Computed values

| crystal | functional | remark | index of refraction at 1550 nm |
|---|---|---|---|
| a-In20Ge14Se50S16 | r2SCAN with HSE06's shift | a learned potential made the glass | 2.562 |
| amorphous Ge23Ag7Te70 | r2SCAN with HSE06's shift | a learned potential made the glass | 4.924 |
| a-Ge29Sb22Te49 | r2SCAN with HSE06's shift | a learned potential made the glass | 5.068 |
| a-Ge40Te21Se18S21 | r2SCAN with HSE06's shift | a learned potential made the glass | 3.263 |
| a-As7Te20S73 | r2SCAN with HSE06's shift | a learned potential made the glass | 2.748 |
| amorphous Ge14S47Se23Te16 | r2SCAN with HSE06's shift | a learned potential made the glass | 2.624 |
| a-Ge37Te34Se29 | r2SCAN with HSE06's shift | a learned potential made the glass | 3.496 |
| a-Ge17Sb8Se75 | r2SCAN with HSE06's shift | a learned potential made the glass | 2.633 |
| a-Ge22Sb18Te45Se15 | r2SCAN with HSE06's shift | a learned potential made the glass | 4.268 |
| a-Ge18As32Se31S19 | r2SCAN with HSE06's shift | a learned potential made the glass | 2.727 |
| a-In18Te70Se12 | r2SCAN with HSE06's shift | a learned potential made the glass | 4.468 |